Computed values

When pyrite-type MgTe₂ [Pa3̄] is calculated with r2SCAN+rVV10, the M_tot is 0.00 μB per formula unit.
When CrMnSr₂O₆ [P4/mmm] is calculated with PBEsol (remark: other calculations of this phase find no net moment), the magnetic moment is 4.97 μB/formula unit.